Sr2AuO2I (space group R-3m)
functional: r²SCAN+D4
mean electronic relative permittivity: 3.909
long-wavelength refractive index (mean over directions): 1.977
birefringence (extraordinary less ordinary index): 0.030

Sr3Ca3SnS8 (space group R-3m), uniaxially strained by -1.5% along [11-20]
functional: PBEsol
remark: doubtful
mean electronic relative permittivity: 5.129
long-wavelength refractive index (mean over directions): 2.265

Ruddlesden-Popper dibarium stannate, uniaxial [110] strain of +2%, laterally clamped
functional: AM05
mean electronic relative permittivity: 4.272
long-wavelength refractive index (mean over directions): 2.067

zinc-blende CdS (space group F-43m), +2.4% uniaxial strain along [111]
functional: LDA
remark: doubtful
mean electronic relative permittivity: 6.669
long-wavelength refractive index (mean over directions): 2.582
measured: unstrained CdS (hawleyite, F-43m): refractive index = 2.5 (at 589 nm); unstrained CdS (zincblende, F-43m): electronic permittivity = 5.27

Sr2ZnO3 (space group Pnma), (100) in-plane biaxial strain of -1%
functional: r²SCAN+D3(BJ)
mean electronic relative permittivity: 3.780
long-wavelength refractive index (mean over directions): 1.944

CsKGe2F6 (space group Pm)
functional: PBEsol
mean electronic relative permittivity: 2.499
long-wavelength refractive index (mean over directions): 1.581

Li2Al2Se3Te (space group C2)
functional: PBEsol
mean electronic relative permittivity: 5.479
long-wavelength refractive index (mean over directions): 2.341

Ra4SbP3H4 (space group R3m)
functional: PBEsol
remark: doubtful
mean electronic relative permittivity: 7.593
long-wavelength refractive index (mean over directions): 2.756

CaIn2O4 (calcium indium oxide) (space group Fd-3m)
functional: PBEsol
mean electronic relative permittivity: 4.074
long-wavelength refractive index (mean over directions): 2.018
birefringence (extraordinary less ordinary index): 0.000

HfGe5N8 (space group F-43m)
functional: r²SCAN
mean electronic relative permittivity: 6.907
long-wavelength refractive index (mean over directions): 2.628
birefringence (extraordinary less ordinary index): 0.000

Ba2Ca2SiGeS8 (space group Pm)
functional: r²SCAN+D3(BJ)-ATM
mean electronic relative permittivity: 4.647
long-wavelength refractive index (mean over directions): 2.156